Calculated properties

LaNiPtAl5 intermetallic (Imm2, orthorhombic) | r²SCAN | La 5d partial density of states at the Fermi level per eV per La atom: 0.42 | La 4f partial density of states at the Fermi level per eV per La atom: 0.092 | Ni 3d partial density of states at the Fermi level per eV per Ni atom: 0.27 | Pt 5d partial density of states at the Fermi level per eV per Pt atom: 0.15 | Al 3p partial density of states at the Fermi level per eV per Al atom: 0.20
Ca2Ru2GeSi (P4mm) | r²SCAN | Ca 3d partial density of states at the Fermi level per eV per Ca atom: 0.16 | Ru 4d partial density of states at the Fermi level per eV per Ru atom: 0.42 | Ge 4s partial density of states at the Fermi level per eV per Ge atom: 0.012 | Ge 4p partial density of states at the Fermi level per eV per Ge atom: 0.28 | Si 3p partial density of states at the Fermi level per eV per Si atom: 0.27
YHfAu6 (Pmm2) | r²SCAN | Y 4d partial density of states at the Fermi level per eV per Y atom: 0.42 | Hf 5d partial density of states at the Fermi level per eV per Hf atom: 0.90 | Au 5d partial density of states at the Fermi level per eV per Au atom: 0.057
YScSb2 (R-3m) | r²SCAN+rVV10 | Y 4d partial density of states at the Fermi level per eV per Y atom: 0.16 | Sc 3d partial density of states at the Fermi level per eV per Sc atom: 0.16 | Sb 5s partial density of states at the Fermi level per eV per Sb atom: 0.001 | Sb 5p partial density of states at the Fermi level per eV per Sb atom: 0.087
CoIr2Ge4 (cobalt iridium germanide) (C2/m, monoclinic) | r²SCAN | Co 3d partial density of states at the Fermi level per eV per Co atom: 0.64 | Ir 5d partial density of states at the Fermi level per eV per Ir atom: 0.52 | Ge 4s partial density of states at the Fermi level per eV per Ge atom: 0.037 | Ge 4p partial density of states at the Fermi level per eV per Ge atom: 0.30
Ba2In3Sn2 (C2/m) | r²SCAN | Ba 5d partial density of states at the Fermi level per eV per Ba atom: 0.36 | In 5s partial density of states at the Fermi level per eV per In atom: 0.047 | In 5p partial density of states at the Fermi level per eV per In atom: 0.27 | Sn 5s partial density of states at the Fermi level per eV per Sn atom: 0.033 | Sn 5p partial density of states at the Fermi level per eV per Sn atom: 0.31
KCaReH9 (potassium calcium rhenium hydride) (Pnma, orthorhombic) | r²SCAN | Ca 3d partial density of states at the Fermi level per eV per Ca atom: 0.46 | Re 5d partial density of states at the Fermi level per eV per Re atom: 0.55 | H 1s partial density of states at the Fermi level per eV per H atom: 0.037
Nb4SnB2P (P-6m2, hexagonal) | r²SCAN | Nb 4d partial density of states at the Fermi level per eV per Nb atom: 0.62 | Sn 5s partial density of states at the Fermi level per eV per Sn atom: 0.024 | Sn 5p partial density of states at the Fermi level per eV per Sn atom: 0.23 | B 2p partial density of states at the Fermi level per eV per B atom: 0.059 | P 3p partial density of states at the Fermi level per eV per P atom: 0.055
Ta2NbMo2 intermetallic (C2/m, monoclinic) | r²SCAN | Ta 5d partial density of states at the Fermi level per eV per Ta atom: 0.75 | Nb 4d partial density of states at the Fermi level per eV per Nb atom: 0.69 | Mo 4d partial density of states at the Fermi level per eV per Mo atom: 0.42
YTa2Si2 (I4/mmm) | r²SCAN | Y 4d partial density of states at the Fermi level per eV per Y atom: 0.50 | Ta 5d partial density of states at the Fermi level per eV per Ta atom: 0.41 | Si 3p partial density of states at the Fermi level per eV per Si atom: 0.060
Ta3CoAl2N (tantalum cobalt aluminum nitride) (Fd-3m, cubic) | r²SCAN | Ta 5d partial density of states at the Fermi level per eV per Ta atom: 0.60 | Co 3d partial density of states at the Fermi level per eV per Co atom: 1.02 | Al 3p partial density of states at the Fermi level per eV per Al atom: 0.096 | N 2p partial density of states at the Fermi level per eV per N atom: 0.11
Mg4Ir7Sb6 (magnesium iridium antimonide) (Im-3m, cubic) | r²SCAN | Ir 5d partial density of states at the Fermi level per eV per Ir atom: 0.29 | Sb 5s partial density of states at the Fermi level per eV per Sb atom: 0.028 | Sb 5p partial density of states at the Fermi level per eV per Sb atom: 0.15